DFT results

compound & symmetry & functional & mixing energy relative to Cs₂MgCdP₂ and Cs₂MgCdAs₂ in the P-4m2 structure [meV/atom] \\
\hline
Cs₄Mg₂Cd₂AsP₃ & Fmm2 & r²SCAN & 1.583 \\